Computed values

According to PBEsol, MgCdSSe [P3m1] (at 3 GPa) has a length of lattice vector a of 4.105 angstrom, a c-axis length of 6.625 angstrom, a D_calc of 4.254 g/cc, a mean NN distance of 2.456 angstrom, a shortest center-to-vertex distance in the S coordination polyhedron of 2.406 angstrom and a maximum first-shell S–neighbour separation r_max of 2.501 angstrom.